Calculated properties

1. C<sub>23</sub>H<sub>29</sub>O<sub>4</sub>P (P1): r²SCAN+rVV10 electron effective mass for density of states calculations 10 mₑ, electron effective density of states (Nc) at room temperature 8.1e+20 per cm³, energy separation between the two lowest conduction bands 0.23 eV, valence-band hole effective mass 18 mₑ, hole DOS effective mass 11 mₑ, VB effective density of states at room temperature 9.1e+20 per cm³
2. intermetallic YGa<sub>2</sub> (P6/mmm): r2SCAN meta-GGA Eliashberg coupling constant λ 0.58, partial λ of the lowest three phonon branches relative to λ<sub>tot</sub> 66 %, superconducting transition temperature 1.6 K, superconducting critical temperature T<sub>c</sub> (anisotropic calculation) 1.6 K, McMillan superconducting critical temperature 1.7 K, Allen–Dynes T<sub>c</sub> 1.8 K [experimental value: superconducting temperature 1.68 K (C32)]
3. Mg4Se3S (R3m), neutral Mg vacancy, Mg-rich: r²SCAN+rVV10 defect formation enthalpy ΔH<sub>f</sub> 5.75 eV
4. film of cubic LaPt<sub>2</sub> (110) on cubic K<sub>2</sub>Se (110), lattice match 2: r²SCAN+rVV10 with HSE06 band edges (remark: this method failed a lab check: a barrier's change between two metals on one substrate) n-type Schottky barrier 0.327 eV, p-type Schottky barrier 2.63 eV
5. intermetallic Pd<sub>9</sub>CuSn<sub>2</sub> (P4/mmm), uniaxial strain ∥ [110]: -2%: r2SCAN meta-GGA cell volume per atom 15.4 Å^3/atom
6. Ag<sub>2</sub>Ga<sub>2</sub>Te<sub>3</sub>Se (C2): r²SCAN + SOC (remark: The undoped crystal's own electrons and holes change the coefficient by 10 μV/K or more up to 10¹⁸ per cm³ at 900 K, and the second set's often at heavier doping and lower temperature too. Those values hang on the gap, and on giving electrons and holes the same relaxation time. r2SCAN usually makes a gap too narrow. HSE06 gives these bands a gap of 1.11 eV) S<sub>undoped</sub>(600 K) -384 μV/K, S<sub>undoped</sub>(900 K) -264 μV/K
7. YSbO3 (R-3): r²SCAN+U calculated lowest direct bandgap 4.13 eV
8. Li<sub>2</sub>ZnI<sub>3</sub>Br (Pmn2<sub>1</sub>): r²SCAN+rVV10 mean Bader basin volume V<sub>Bader</sub> of Li 4.0 Å3, mean Bader basin volume V<sub>Bader</sub> of Zn 15.1 Å3, mean Bader basin volume V<sub>Bader</sub> of I 53.0 Å3, mean Bader basin volume V<sub>Bader</sub> of Br 42.9 Å3